First-principles data

NaPbTi2O6 [C2/c] by r2SCAN -> ε2^inter(3 eV) 1.3, ε2^inter(5 eV) 4.0
Co2 Fe3 Pt3 [Immm] by r2SCAN -> elastic stiffness constant C44 113 GPa, elastic stiffness constant C55 81.6 GPa, elastic stiffness constant C66 113 GPa
Al1 As4 Ga5 N2 [P3m1] by r2SCAN -> density of electronic states g(E) within roughly 0.4 eV on either side of the Fermi level 0.074 states/eV per atom
La2 S6 Sc1 Ti1 [P21/c] by r2SCAN -> G-modulus 37.0 GPa, modulus of elasticity in tension 96.3 GPa, Poisson's ratio σ 0.30, D_calc 4.22 g/cm^3, inverse volume compressibility 79.6 GPa, AU 0.36
Mn2SnSe4 [Pnma] by r2SCAN+rVV10 -> first moment of the normalized manganese partial phonon density of states 128 1/cm, first moment of the normalized tin partial phonon density of states 144 1/cm, first moment of the normalized selenium partial phonon density of states 137 1/cm
I6 Pu1 Rb2 [P-1] by r2SCAN+rVV10 -> me* 11.00 m_0
Br1 Cs1 F6 [R-3m], +3% uniaxial strain along [0001] by HSE06 -> calculated band gap Eg 5.3 eV
Ge2 O4 Sn1 [P42/mbc] by r2SCAN -> average volume of tin atoms by Bader partitioning 9.8 Å3, average volume of germanium atoms by Bader partitioning 20.2 Å3, average volume of oxygen atoms by Bader partitioning 13.8 Å3
Br1 Cl4 I3 Rb8 [R-3m] by r2SCAN+rVV10 -> atomic volume 40 Å^3/atom
NaMn(SCN)3·3H2O [P-3] by r2SCAN+rVV10 -> specific heat cv at 298 K 1.06 J g⁻¹ K⁻¹
Mo3Ga(100)/NbP(001) stack by r2SCAN+rVV10 -> closest atomic contact across the interface 2.51 Å
Br8 Ge2 Na1 Pu1 [P-1] by r2SCAN+U -> net magnetization 0.4 μB/atom
I1 Li3 O4 [Pmn21] by r2SCAN -> atomic volume 12 Å^3/atom
Mg1 O1 Ta1 [C2/m] by r2SCAN -> D_calc 9.91 g/cm^3, decomposition energy ΔEd (compound minus competing phases) 60 meV/atom, cohesive energy 6.09 eV/atom, DOS at the Fermi level 0.36 per eV per atom
Fr3Y(AsO4)2 [P-3m1] by r2SCAN -> splitting of the top two valence bands 0.00 eV
F1 K3 O4 Ru1 [I4/mcm] by r2SCAN -> size of the O NMR quadrupolar coupling CQ 5.69 MHz, frequency of the uppermost O NQR line 1.70 MHz, EFG tensor eigenvalue Vzz for F 0.91 ×10²¹ V/m², asymmetry parameter η of the F EFG tensor 0.00